First-principles data

Within HSE03, hcp Li (space group P63/mmc) is found to have a unit cell volume (2 atoms) of 41.33 Å³.
Within DFT (r2SCAN), SrAg4P2 (space group R-3m) is found to have a cell volume V (hexagonal axes, Z = 3) of 417.2 Å³.